Simulation summary

rhombohedral ordered CdS0.2Te0.8 (space group R3m, #160) was studied in PET-OMat-S (machine-learned potential), where its unit-cell volume (hexagonal axes) equals 1026 Å³ and its number of atoms in the cell equals 30.
Within mBEEF, hexagonal Mo1 N2 (space group P6_3/mmc, #194) is found to have a unit cell volume (6 atoms) of 56.31 Å³ and a volume per atom of 9.384 Å³.
Within r2SCAN, cubic Al3 N4 Y1 (space group Pm-3m, #221) is found to have a unit cell volume (Z = 1) of 82.92 Å³.
Within PBEsol, Cu4In (space group I4/m) is found to have a conventional cell volume (10 atoms) of 131.6 Å³.
Within PET-OMAD-S (machine-learned potential), defect chalcopyrite HgAl2Te4 is found to have a volume of the unit cell of 442.4 Å³ and a number of atoms in the cell of 14.
Within PBEsol, zinc blende InP is found to have a unit-cell volume (Z = 4) of 203.2 Å³.
trigonal Mg1 Pd9 Zn2 (space group P-3m1, #164) was studied in PET-MAD-S 1.6 (machine-learned potential), where its unit cell volume (Z = 1) equals 176.0 Å³.
rhombohedral As4 Cd1 Ga4 Te1 (space group R3m, #160) was studied in r2SCAN, where its volume of the unit cell (hexagonal axes) equals 744.8 Å³, its number of atoms in the cell equals 30 and its volume per atom equals 24.83 Å³.
Rb2ZnGe (space group Cmcm) was studied in PBEsol, where its volume of the conventional unit cell equals 536.4 Å³ and its number of formula units Z equals 4.
Within LDA, AgYS2 (space group R-3m) is found to have a cell volume V (hexagonal axes) of 235.9 Å³ and a number of atoms in the cell of 12.
monoclinic Ca3 Se6 Si2 (space group C2/m, #12) was studied in r2SCAN, where its cell volume equals 613.1 Å³ and its number of formula units Z equals 2.
Within optB86b-vdW, rhombohedral Ge1 Mo3 Nb3 Pb1 (space group R3, #146) is found to have a unit-cell volume (hexagonal axes, Z = 3) of 409.5 Å³.
monoclinic Al1 Cl6 Lu1 (space group C2, #5) was studied in rev-vdW-DF2, where its unit cell volume equals 402.3 Å³ and its number of atoms in the cell equals 16.
Within PBE+D3, orthorhombic Ba2 Gd1 In1 Te5 (space group Cmc2_1, #36) is found to have a cell volume (36 atoms) of 1275 Å³ and a volume per atom of 35.41 Å³.
monoclinic Ce1 Cs3 Pu2 S6 (space group C2/m, #12) was studied in r²SCAN+rVV10, where its volume of the unit cell (24 atoms) equals 734.9 Å³.
hexagonal MnNiGa (space group P6_3/mmc, #194) was studied in r2SCAN, where its unit cell volume (Z = 2) equals 77.82 Å³ and its volume per atom equals 12.97 Å³.
Within r2SCAN, cubic Fe1 Zn3 (space group Pm-3m, #221) is found to have a unit cell volume (4 atoms) of 52.04 Å³.
rhombohedral C1 Ge1 (space group R3m, #160) was studied in GFN1-xTB (tight binding), where its unit cell volume (hexagonal axes, Z = 15) equals 372.7 Å³.
trigonal Se2 V1 (space group P-3m1, #164) was studied in PBE+D3(BJ), where its conventional cell volume equals 56.53 Å³ and its number of atoms in the cell equals 3.
trigonal Si1 Sn1 Ta4 V6 (space group P-3m1, #164) was studied in PET-OMat-S (machine-learned potential), where its unit cell volume equals 186.0 Å³ and its number of atoms in the cell equals 12.
Within r²SCAN+rVV10, monoclinic As2 Ba1 S4 (space group Cc, #9) is found to have a unit cell volume of 753.8 Å³ and a number of atoms in the cell of 28.
Within SevenNet-0 (machine-learned potential), rhombohedral Cd3 Mg1 Te5 Zn1 (space group R3m, #160) is found to have a unit cell volume (hexagonal axes) of 1038 Å³ and a number of formula units Z of 3.
luzonite-type InGa3P4 was studied in GFN1-xTB (tight binding), where its conventional cell volume equals 185.1 Å³, its number of formula units Z equals 1 and its volume per atom equals 23.14 Å³.
Within r²SCAN+D3(BJ)-ATM, triclinic C3H6Cl6Si3 (space group P-1, #2) is found to have a volume of the unit cell of 613.7 Å³ and a number of formula units Z of 2.
hexagonal Ag1 Al2 Ni1 (space group P-6m2, #187) was studied in LDA, where its unit cell volume equals 54.97 Å³ and its number of formula units Z equals 1.
monoclinic Cr1 La2 Mo1 O8 (space group C2, #5) was studied in HSE06 (remark: doubtful), where its cell volume V (24 atoms) equals 327.2 Å³ and its volume per atom equals 13.63 Å³.
cubic Co1 Si1 V1 (space group F-43m, #216) was studied in r2SCAN, where its cell volume V equals 155.9 Å³, its number of atoms in the cell equals 12 and its volume per atom equals 13.00 Å³.
trigonal Cr1 F6 Fr2 Li1 (space group P-3m1, #164) was studied in r²SCAN+U, where its unit cell volume equals 179.1 Å³, its number of atoms in the cell equals 10 and its volume per atom equals 17.91 Å³.
rutile GeO2 (space group P4_2/mnm, #136) was studied in r2SCAN, where its volume of the unit cell equals 56.07 Å³, its number of formula units Z equals 2 and its volume per atom equals 9.346 Å³.
Within PET-MAD-S 1.6 (machine-learned potential), tetragonal Cu2 La1 Sn2 (space group P4/nmm, #129) is found to have a unit cell volume (10 atoms) of 213.3 Å³.
monoclinic Li2 Na2 O4 Zr1 (space group C2/m, #12) was studied in r2SCAN, where its conventional cell volume (Z = 2) equals 216.1 Å³.
defect chalcopyrite HgGa2Se4 was studied in HSE06, where its cell volume (14 atoms) equals 368.9 Å³.